Computed values

Compound  Symmetry  System  Theory  Remark  Result
Al4La  I4/mmm, #139  -  r²SCAN  -  nearest neighbours (Al–Al) 2.57 Å; nearest neighbours (La–Al) 3.34 Å
InN7Sc6  I4/mmm, #139  -  PET-OMAD-S (machine-learned potential)  -  lowest optical phonon at the zone centre (negative if imaginary) 94.06 cm⁻¹
F6NiSr  R-3m, #166  -  r²SCAN+U  -  mean Bader basin volume (Sr) 16.1 Å³; mean Bader basin volume (Ni) 6.0 Å³; mean Bader basin volume (F) 12.4 Å³
C2Nb3Sn2V  P3m1, #156  -  r²SCAN  -  volume 15.3 Å³ per atom
P63/mmc Pt2Si3(0001) on I-42d ZnSnP2(110)  -  -  r²SCAN+rVV10 with HSE06 band edges  this method failed a lab check: a barrier's change between two metals on one substrate  electron barrier 1.07 eV; hole barrier 0.65 eV
AgAlMg2S4  I-42m, #121  -  the Bethe-Salpeter equation (on r²SCAN's bands)  -  binding energy of the lowest singlet exciton by the Bethe-Salpeter equation 0.205 eV; height of the lowest singlet exciton above the lowest triplet 63.2 meV; best-polarised oscillator strength of the first bright exciton 1.4 per nm³; total oscillator strength of the first bright exciton 0.46 per nm³; separation of the lowest singlet from the first that isn't dark 0.000 meV; separation of the first bright exciton from the lowest singlet 0.000 meV
Rh2Sn2Sr  I4/mmm, #139  -  r²SCAN  -  absorption of a small sphere in water (400 to 700 nm) 18 μm²/μm³; absorption of a small sphere in water (700 to 1350 nm) 7.2 μm²/μm³
PdCu4Sb  F-43m  -  r²SCAN  -  unscreened plasma energy of free electrons 5.89 eV; lowest plasmon 15.16 eV; plasmonic quality −ε1/ε2 at 633 nm 0.59; sunlight absorbed by an opaque piece 32 %; daylight through a 10 nm film 24 %; mean interband ε2 from 800 to 2500 nm 41
In3Sn3Y2  Pmmm, #47  -  r²SCAN  -  states at the Fermi level per eV per atom of its element (Y 4d) 0.47; states at the Fermi level per eV per atom of its element (In 5s) 0.12; states at the Fermi level per eV per atom of its element (In 5p) 0.29; states at the Fermi level per eV per atom of its element (Sn 5s) 0.078; states at the Fermi level per eV per atom of its element (Sn 5p) 0.30
MoCu3S4  P-43m  -  r²SCAN  -  elastic constant C44 18.84 GPa; largest spin moment on one atom 0.599 μB; Poisson's ratio (Hill average) 0.305; longitudinal speed of sound in a polycrystal 3.961 km/s; transverse speed of sound in a polycrystal 2.099 km/s; elastic Debye temperature 256.2 K
AgBi2Br8Rb  P-1, #2  -  r²SCAN+rVV10  -  exfoliation energy 10.0 meV/Å²; exfoliation energy 57 meV/atom; layer ionisation energy 6.61 eV; layer electron affinity 4.58 eV
BaCa2Zn3  P4/mmm, #123  -  r²SCAN  -  mean Bader charge (Ba) 1.01 e; mean Bader charge (Ca) 1.29 e; mean Bader charge (Zn) -1.20 e
AuPt2  P-3m1, #164  -  r²SCAN  -  resistivity times mean free path along worst axis 8.09 ×10⁻¹⁶ Ω m²
CoFe3Pd4  P4/mmm, #123  -  EAM (force field)  -  elastic constant C44 88.11 GPa; Poisson's ratio (Hill average) 0.356; longitudinal speed of sound in a polycrystal 5.011 km/s; transverse speed of sound in a polycrystal 2.371 km/s; elastic Debye temperature 335.1 K
HfZrGe2O8  I-4m2  +3% biaxial strain in the (100) plane, other dimensions held  HSE06  -  calculated band gap 5.75 eV
F8KReTl2  P2/m, #10  -  r²SCAN  -  nearest neighbours (Re–F) 1.87 Å; nearest neighbours (Tl–F) 2.42 Å; nearest neighbours (K–F) 2.59 Å
ω-B2W  -  -  PBEsol  -  density of states within about 0.4 eV of the Fermi level 0.269 states/eV per atom; shear modulus (Hill average) 232.1 GPa; Young's modulus (Hill average) 566.5 GPa; elastic constant C11 609.5 GPa; elastic constant C12 160.9 GPa; elastic constant C13 200.1 GPa
GeLi5S2  P-3m1, #164  -  r²SCANh  -  volume 15.9 Å³ per atom
Ag5Ba2Zn5  Pmmm, #47  -  r²SCAN  -  states at the Fermi level per eV per atom of its element (Ba 5d) 1.03; states at the Fermi level per eV per atom of its element (Ag 4d) 0.043; states at the Fermi level per eV per atom of its element (Zn 3d) 0.006
BiGe2Sb3Te8  Pm, #6  two-dimensional (2D) nanosheet, 1 layer  r²SCAN+rVV10  -  cleavage energy 0.31 J/m²
NiRhV2  P4/mmm, #123  -  r²SCAN  -  states at the Fermi level 0.90 per eV per atom
BeCd3S4  I-42m, #121  -  derived from G₀W₀@HSE06  -  widening of HSE06's gap by G0W0 0.58 eV
In3Mg13  P-6m2, #187  -  r²SCAN  -  calculated band gap 0.00 eV
AgHfZn  P-6m2, #187  -  r²SCAN  -  states at the Fermi level 0.53 per eV per atom